DFT results

| Formula | Space group | Method | Result |
|---|---|---|---|
| tetragonal Y₂ScRu₅B₂ | P4/mbm | DFT (r2SCAN) | electrons per atom (filled shells, Y 4d) 2.1; band centre from the Fermi level (filled shells, Y 4d) -2.23 eV; electrons per atom (filled shells, Sc 3d) 1.8; band centre from the Fermi level (filled shells, Sc 3d) -1.53 eV; electrons per atom (filled shells, Ru 4d) 7.3; band centre from the Fermi level (filled shells, Ru 4d) -1.99 eV |
| C28H8F10S4 | P-1 | r2SCAN+rVV10 | electrons per atom (filled shells, F 2p) 5.0; band centre from the valence band top (filled shells, F 2p) -7.49 eV |
| La9In3C2 | P-3m1 | DFT (r2SCAN) | electrons per atom (filled shells, In 5p) 2.3; band centre from the Fermi level (filled shells, In 5p) -1.06 eV; electrons per atom (filled shells, C 2p) 3.0; band centre from the Fermi level (filled shells, C 2p) -2.20 eV |
| rhombohedral K₄Ce₃AcSe₈ | R3̄m | r2SCAN+rVV10 | electrons per atom (filled shells, Ac 5f) 0.4; band centre from the valence band top (filled shells, Ac 5f) -2.30 eV; electrons per atom (filled shells, Se 4p) 4.8; band centre from the valence band top (filled shells, Se 4p) -2.55 eV |
| orthorhombic HfCuZn₂ | Cmcm | DFT (r2SCAN) | electrons per atom (filled shells, Hf 5d) 3.6; band centre from the Fermi level (filled shells, Hf 5d) -2.08 eV; electrons per atom (filled shells, Cu 3d) 9.7; band centre from the Fermi level (filled shells, Cu 3d) -3.46 eV; electrons per atom (filled shells, Zn 3d) 9.9; band centre from the Fermi level (filled shells, Zn 3d) -7.36 eV |
| trigonal LaAl(PO₄)₂ | P3̄ | DFT (r2SCAN) | electrons per atom (filled shells, P 3p) 1.0; band centre from the valence band top (filled shells, P 3p) -5.02 eV; electrons per atom (filled shells, O 2p) 5.0; band centre from the valence band top (filled shells, O 2p) -2.64 eV |
| LaAu11Al | C2/m | DFT (r2SCAN) | electrons per atom (filled shells, La 5d) 2.0; band centre from the Fermi level (filled shells, La 5d) -3.52 eV; electrons per atom (filled shells, La 4f) 0.2; band centre from the Fermi level (filled shells, La 4f) -2.55 eV; electrons per atom (filled shells, Au 5d) 9.7; band centre from the Fermi level (filled shells, Au 5d) -4.62 eV |
| ScZr2Zn5 | I4/mmm | DFT (r2SCAN) | electrons per atom (filled shells, Sc 3d) 2.5; band centre from the Fermi level (filled shells, Sc 3d) -1.84 eV; electrons per atom (filled shells, Zr 4d) 3.6; band centre from the Fermi level (filled shells, Zr 4d) -1.73 eV; electrons per atom (filled shells, Zn 3d) 9.9; band centre from the Fermi level (filled shells, Zn 3d) -7.46 eV |
| tetragonal PdGa₄ | P4̄2₁c | DFT (r2SCAN) | electrons per atom (filled shells, Pd 4d) 9.2; band centre from the Fermi level (filled shells, Pd 4d) -4.03 eV; electrons per atom (filled shells, Ga 4s) 1.2; band centre from the Fermi level (filled shells, Ga 4s) -6.01 eV; electrons per atom (filled shells, Ga 4p) 1.9; band centre from the Fermi level (filled shells, Ga 4p) -4.37 eV |
| orthorhombic CoIr | Pmmn | DFT (r2SCAN) | electrons per atom (filled shells, Co 3d) 7.7; band centre from the Fermi level (filled shells, Co 3d) -2.73 eV; electrons per atom (filled shells, Ir 5d) 7.9; band centre from the Fermi level (filled shells, Ir 5d) -3.90 eV |
| tetragonal RbK₂PaF₈ | I4̄m2 | DFT (r2SCAN) | electrons per atom (filled shells, Rb 4p) 6.0; band centre from the valence band top (filled shells, Rb 4p) -6.31 eV; electrons per atom (filled shells, K 3p) 6.0; band centre from the valence band top (filled shells, K 3p) -9.20 eV; electrons per atom (filled shells, Pa 6d) 1.3; band centre from the valence band top (filled shells, Pa 6d) -2.42 eV |
| cubic LaYPd₄ | F4̄3m | DFT (r2SCAN) | electrons per atom (filled shells, La 5d) 2.3; band centre from the Fermi level (filled shells, La 5d) -2.83 eV; electrons per atom (filled shells, La 4f) 0.2; band centre from the Fermi level (filled shells, La 4f) -2.50 eV; electrons per atom (filled shells, Y 4d) 1.8; band centre from the Fermi level (filled shells, Y 4d) -2.86 eV |
| cubic TaNbCrRu | F4̄3m | DFT (r2SCAN) | electrons per atom (filled shells, Ru 4d) 7.2; band centre from the Fermi level (filled shells, Ru 4d) -3.60 eV |
| monoclinic C₄H₁₂Cl₃CuN₂ | C2/c | r2SCAN+rVV10 | electrons per atom (filled shells, N 2p) 3.0; band centre from the valence band top (filled shells, N 2p) -8.97 eV; electrons per atom (filled shells, H 1s) 0.5; band centre from the valence band top (filled shells, H 1s) -7.26 eV; electrons per atom (filled shells, Cu 3d) 9.8; band centre from the valence band top (filled shells, Cu 3d) -0.75 eV |
| orthorhombic Rb₄PbP₂Se₈ | Ibam | r2SCAN+rVV10 | electrons per atom (filled shells, Se 4p) 4.7; band centre from the valence band top (filled shells, Se 4p) -1.76 eV |
| InAlSe2 | I4/mcm | r2SCAN+rVV10 | electrons per atom (filled shells, In 5s) 1.3; band centre from the Fermi level (filled shells, In 5s) -4.40 eV; electrons per atom (filled shells, In 5p) 1.5; electrons per atom (filled shells, Al 3p) 1.7; electrons per atom (filled shells, Se 4p) 4.6; band centre from the Fermi level (filled shells, Se 4p) -3.29 eV |
| trigonal YCu₂P₂ | P3̄m1 | DFT (r2SCAN) | electrons per atom (filled shells, Y 4d) 2.2; electrons per atom (filled shells, Cu 3d) 9.7; band centre from the Fermi level (filled shells, Cu 3d) -3.09 eV; electrons per atom (filled shells, P 3p) 4.1; band centre from the Fermi level (filled shells, P 3p) -3.27 eV |
| triclinic C₉H₁₀BF₄NO₂ | P1̄ | r2SCAN+rVV10 | electrons per atom (filled shells, C 2p) 2.7; band centre from the valence band top (filled shells, C 2p) -4.66 eV; electrons per atom (filled shells, H 1s) 0.6; band centre from the valence band top (filled shells, H 1s) -6.34 eV; electrons per atom (filled shells, B 2p) 0.8; band centre from the valence band top (filled shells, B 2p) -6.83 eV |
| LaAgAs2 | Pbcm | DFT (r2SCAN) | electrons per atom (filled shells, La 5d) 2.0; electrons per atom (filled shells, La 4f) 0.2; band centre from the Fermi level (filled shells, La 4f) -1.56 eV; electrons per atom (filled shells, Ag 4d) 9.8; band centre from the Fermi level (filled shells, Ag 4d) -4.63 eV; electrons per atom (filled shells, As 4s) 1.6 |
| NaGa(SeO3)2 | Pnma | DFT (r2SCAN) | electrons per atom (filled shells, Ga 4s) 0.5; band centre from the valence band top (filled shells, Ga 4s) -6.91 eV; electrons per atom (filled shells, Ga 4p) 0.8; band centre from the valence band top (filled shells, Ga 4p) -4.82 eV; electrons per atom (filled shells, Se 4p) 2.1; band centre from the valence band top (filled shells, Se 4p) -4.87 eV |
| triclinic C₁₂H₈I₄N₂O₂Ru | P1̄ | r2SCAN+rVV10 | electrons per atom (filled shells, C 2p) 2.5; band centre from the valence band top (filled shells, C 2p) -5.73 eV; electrons per atom (filled shells, O 2p) 4.4; band centre from the valence band top (filled shells, O 2p) -6.77 eV; electrons per atom (filled shells, I 5p) 5.2; band centre from the valence band top (filled shells, I 5p) -1.64 eV |
| orthorhombic Na₂YCl₅ | Cmcm | r2SCAN+rVV10 | electrons per atom (filled shells, Y 4d) 1.6; electrons per atom (filled shells, Cl 3p) 5.6; band centre from the valence band top (filled shells, Cl 3p) -1.31 eV |
| tetragonal Sr₂Pd₄GeSb₃ | P4̄m2 | DFT (r2SCAN) | electrons per atom (filled shells, Pd 4d) 9.4; band centre from the Fermi level (filled shells, Pd 4d) -3.32 eV; electrons per atom (filled shells, Ge 4s) 1.7; band centre from the Fermi level (filled shells, Ge 4s) -8.11 eV; electrons per atom (filled shells, Ge 4p) 2.9; band centre from the Fermi level (filled shells, Ge 4p) -2.94 eV |
| tetragonal CuGa₈ | I4/mmm | DFT (r2SCAN) | electrons per atom (filled shells, Cu 3d) 9.7; band centre from the Fermi level (filled shells, Cu 3d) -3.28 eV; electrons per atom (filled shells, Ga 4s) 1.2; band centre from the Fermi level (filled shells, Ga 4s) -5.40 eV; electrons per atom (filled shells, Ga 4p) 1.9; band centre from the Fermi level (filled shells, Ga 4p) -4.58 eV |